First-principles data

At the r2SCAN+rVV10 level, Sc5GaTe4 (No. 87) shows a unit-cell volume of 489.4 Å³ and a number of atoms in the cell of 20.

According to DFT-r2SCAN, Ta2WMo2 (Fmm2) has a volume of the conventional unit cell (Z = 4) of 330.1 Å³.